crystal; space group; system; theory; remark; result
Mg3Pd2Al7; R-3m; -; r2SCAN meta-GGA; -; "average net Bader charge per Mg atom 1.57 e; average net Bader charge per Pd atom -2.77 e; average net Bader charge per Al atom 0.12 e"
In3Se2(010) surface; Fdd2, orthorhombic; terminated by a half layer of In over Se; r2SCAN+rVV10; -; mean in-plane tensile surface stress 0.2 N/m
Ni2Pt; C2/m; -; r2SCAN meta-GGA; -; density of states at the Fermi level 1.15 per eV per atom
rock-salt LaSe(100) surface; -; -; DFT (PBEsol); -; workfunction 2.52 eV
K4Ti2(O2)2F8·H2O; C2/c, monoclinic; -; r2SCAN meta-GGA; -; "n(K 3p) per atom summed over filled states 6.0; occupied K 3p band center relative to the valence band maximum -11.81 eV; n(Ti 3d) per atom summed over filled states 1.8; occupied Ti 3d band center relative to the valence band maximum -4.24 eV; n(O 2p) per atom summed over filled states 4.5; occupied O 2p band center relative to the valence band maximum -3.53 eV"
Ag2Br8CePb; P-1, triclinic; -; r2SCAN+rVV10; -; "V_zz(Ag) -8.37 ×10²¹ V/m²; EFG asymmetry parameter η at the Ag site 0.29; V_zz(Pb) -17.4 ×10²¹ V/m²; EFG asymmetry parameter η at the Pb site 0.70"
melt-quenched amorphous InSnOx (In:Sn = 68:32); -; -; r2SCAN meta-GGA; a learned potential made the glass; static k value 15.202
Hf3PtSe8; P-3m1, trigonal; -4.5% (0001) biaxial strain, out-of-plane dimension fixed; r2SCAN+D3(BJ); doubtful: the gap is so narrow that the bands may be crossed or inverted; theoretical min. direct gap 1.317 eV
Cu2O2Sr; I41/amd, tetragonal; compare: mixture; DFT-LDA; -; "volume in the local-density approximation 13.70 Å3/atom; formation energy in the local density approximation -1.579 eV per atom"
Fe2Co2Pt; R3m; neutral Pt-on-Fe antisite (next to 6 Co and 6 Fe), 35-atom cell, from the pure elements; r2SCAN meta-GGA; -; E_f -0.36 eV
F6LiTa; C2/m, monoclinic; -; r2SCAN meta-GGA; doubtful; harmonic mean of the directional hole effective masses 3.960 m0
TlRuCl6; C2/c; -; r2SCAN+rVV10; -; cell volume per atom 25.7 Å3/atom
Ca3Pd4Sb2; C2/m, monoclinic; -; r2SCAN meta-GGA; -; "NN Pd–Sb separation 2.68 Å; d_NN(Pd–Pd) 2.71 Å; NN Ca–Pd separation 2.90 Å"
10H-SZn; P63mc, hexagonal; -; r2SCAN meta-GGA; -; "elastic stiffness C11 130 GPa; elastic stiffness C12 59.8 GPa; elastic stiffness C13 45.1 GPa; elastic stiffness C33 146 GPa; elastic stiffness C44 30.8 GPa"
Sc8Cd3Ag; C2/m; -; MACE-MPA-0 (machine-learned potential); -; cell volume per atom 23.2 Å3/atom
Ba4InI2Br; P2/m; -; r2SCAN+rVV10; -; DOS at the Fermi level (SOC included) 0.36 per eV per atom